Calculated properties

compound	space group	case	functional	electronic heat capacity coefficient [mJ/(mol K²)]
TiNbFe3Pt3	Pmm2	1 + 1 superlattice	PBEsol+DMFT	68.208
CoNi3Cu2	P-3m1	-	PBEsol+DMFT	117.06